Calculated properties

According to DFT (r2SCAN), Li₂C₂O₄ in C2/m, monoclinic has a cell volume (16 atoms) of 164.8 Å³.